Calculated properties

Neutral antisite Pt on the Ta sublattice (PtTa) in TaMoCo4Pt2 [Amm2] (32-atom cell, chemical potentials of the pure elements) was studied in DFT (r2SCAN), where its energy of formation equals 1.57 eV. Within MACE-MPA-0 (machine-learned potential), a neutral N interstitial (N_i) in Nb2RuPd5 [Pbam] (32-atom cell, chemical potentials of the pure elements) is found to have an energy of formation of 0.25 eV. A neutral P monovacancy (VP) (7-fold site) in U2Ni12P7 [P-6] (42-atom cell, chemical potentials of the pure elements) was studied in PET-OMat-S (machine-learned potential), where its energy of formation equals 2.90 eV. Within PET-OMat-S (machine-learned potential), a neutral Sc interstitial in Y5Sc3 [P4mm] (32-atom cell, Sc-rich) is found to have an energy of formation of 1.55 eV. A neutral In monovacancy (VIn) (12-fold site) in SmCoIn5 [P4/mmm] (28-atom cell, chemical potentials of the pure elements) was studied in DFT-PBEsol (remark: not the ground state), where its energy of formation equals 1.51 eV. Neutral antisite Mg on the Cd sublattice (MgCd) in ordered Mg0.5Cd0.5Te [C2/m] (48-atom cell, chemical potentials of the pure elements) was studied in DFT (LDA), where its energy of formation equals -1.09 eV. Neutral antisite Cu on the Rh sublattice (CuRh) in MgRhCu2 [P4/mmm] (32-atom cell, chemical potentials of the pure elements) was studied in hybrid DFT (HSE06) (remark: doubtful: it includes the strain energy of another functional's geometry), where its energy of formation equals 0.37 eV. A neutral S monovacancy (VS) in Hf4AuC2S [P-6m2] (32-atom cell, chemical potentials of the pure elements) was studied in DFT-PBEsol, where its energy of formation equals 4.29 eV.